With r2SCAN, we obtain for cubic intermetallic VAu (#221) a unit-cell volume of 32.75 Å³, a number of atoms in the cell of 2 and a volume per atom of 16.37 Å³.
Calculations on trigonal Zr₃PtS₆Se₂ (#156) with rev-vdW-DF2 yield a unit-cell volume (12 atoms) of 271.4 Å³.